Simulation summary

crystal; space group; case; method; result; lab value
HfNi8; I4/mmm; -; DFT-r2SCAN; formation energy per atom -0.2 eV atom⁻¹; -
FeCo3; P21/m; -; DFT-r2SCAN; "spontaneous magnetization 2.24 T; electron spin polarisation at ε_F -67 %"; -
Rb2NiSb2; Cmcm; -; r2SCAN+rVV10 shifted to the HSE06 gap; "long-wavelength refractive index 2.86; optical dielectric constant 8.19; refractive index at 589 nm 3.43; Δn (long-wavelength limit) 0.455; optical birefringence at 589 nm 0.917; direct absorption onset at α = 1 μm⁻¹ 1.73 eV"; -
HfS3; Cmcm; Cl on S's site, site 4c at 0 0.72 0.25, in the growth that favours it most; r2SCAN+rVV10 with HSE06 band edges; defect formation enthalpy with the Fermi energy at midgap 0.80 eV; -
KTaWO6; Ima2; -; TASK; calculated TASK band gap indirectness (E_dir − E_g) 0.21 eV; -
CuNbO3; C2/m; -; DFT-r2SCAN; B_0 52 GPa; -
Sr5OSe4; I4/mmm; at 1 GPa; DFT-HSE06; calculated E_gap 2.7 eV; -
K2NaSb(10-10) surface; P63/mmc; -; DFT-r2SCAN; E_surf 0.2 J/m2; -
PdVSe4; Cm; -; r2SCAN+rVV10; "per-atom electron population of the occupied Pd(4d) states 8.7; mean energy of the filled palladium 4d states measured from the Fermi level -4.38 eV; per-atom electron population of the occupied V(3d) states 3.8; mean energy of the filled vanadium 3d states measured from the Fermi level -2.19 eV; per-atom electron population of the occupied Se(4p) states 4.3; mean energy of the filled selenium 4p states measured from the Fermi level -3.23 eV"; -
YMn2Si2(100) surface; I4/mmm; 5.8 Å thick film; DFT-HSE06; magnetization M 1.4 μB per atom; -
Sc5PdIn4; P4/mmm; -; DFT-r2SCAN; "ħω_p (intraband, unscreened) 3.90 eV; lowest of the three principal unscreened plasma energies 3.55 eV; first (lowest) plasmon energy 12.66 eV; opaque-surface solar absorptance α_sol 46 %; T_lum (film thickness 10 nm) 28 %; width of the hyperbolic region 0.00 eV"; -
Zn3In2O6; R3m; -; DFT-HSE06; calculated E_gap 2.3 eV; Zn3In2O6 (lamellar, wurtzite-type ZnO slabs interspersed with InO3 lamella, R-3m): band gap = 2.6 eV
Mg5Rh2Zn5; C2/m; -; DFT-r2SCAN; "width of the hyperbolic region 0.00 eV; average interband ε₂ between 800 and 2500 nm 31"; -
Sr3Ag8Al3; C2/m; -; DFT-r2SCAN; "ħω_p (intraband, unscreened) 3.91 eV; lowest of the three principal unscreened plasma energies 3.33 eV; first (lowest) plasmon energy 9.01 eV; plasmonic quality factor −ε_1/ε_2 at 633 nm 0.81; opaque-surface solar absorptance α_sol 30 %; T_lum (film thickness 10 nm) 35 %"; -
arsenopyrite-type RuSbTe; P21/c; -; DFT-r2SCAN; "E above hull 18 meV atom⁻¹; cohesive energy of the solid 4.06 eV atom⁻¹; mass density 8.70 g/cm^3; formation energy with SOC -0.353 eV atom⁻¹"; density = 8.87 g/cm³ (arsenopyrite type, 298 K, X-ray density)
Ge2Ta2O7; Cmc21; -; DFT-r2SCAN; maximum electronic contribution to the Pockels coefficient 0.80 pm/V; -